N2 O1 Si2, B_i diffusion, orthorhombic, -1 charge state by RPA+ on HSE06's orbitals (remark: this method missed its lab check) → migration barrier in the (0 0 1) plane 3.36 eV
Ag2CuPS4 (space group I-4), neutral Ag vacancy, site 2c at 0 0.5 0.25, Ag-rich by r²SCAN → energy of formation with atoms fixed at their unrelaxed positions 0.65 eV
Cr1 P1 S2 (space group C2/m, monoclinic) by r2SCAN+rVV10 → electronic DOS in a window of about ±0.4 eV centered on the Fermi energy 0.266 states/eV per atom, highest spin magnetic moment among all atomic sites 2.775 μ_B
Bi1 Cu3 Se4 (space group Pmn2_1, orthorhombic) by r²SCAN → vibrational contribution to the free energy at 50 K 22 meV/atom, vibrational contribution to the free energy at 100 K 16 meV/atom, vibrational contribution to the free energy at 200 K -11 meV/atom, vibrational contribution to the free energy at 298 K -49 meV/atom, vibrational contribution to the free energy at 600 K -209 meV/atom, vibrational contribution to the free energy at 1000 K -481 meV/atom
Ba11 S26 Ta6 (space group P1, triclinic) by r2SCAN+rVV10 shifted to the HSE06 gap → static index of refraction (electronic only) 2.66, electronic dielectric constant 7.09, 589 nm refractive index 3.12, birefringence Δn at long wavelengths 0.017, 589 nm birefringence 0.058, photon energy hν at the 1 per micron onset of direct absorption 1.69 eV
Al1 Ni1 Ti1 (space group P6_3/mmc, hexagonal) by r²SCAN → bulk modulus B 144 GPa
In1 Nb1 Ta2 (space group P4/mmm, tetragonal) by PBEsol → room-temperature resistivity 27.4 μΩ·cm
In1 La2 Ni9 (space group Cmmm, orthorhombic) by r²SCAN (remark: metallic, and in good metals electrons carry most of the heat) → ratio of bulk to shear moduli (K/G) 2.41, longitudinal sound velocity v_L 4.96 km/s, sound velocity v_T (shear mode) 2.56 km/s, average elastic wave velocity v_m 2.87 km/s, Debye temperature (Θ_D) 347 K, minimum lattice contribution to the thermal conductivity 0.93 W/(m K)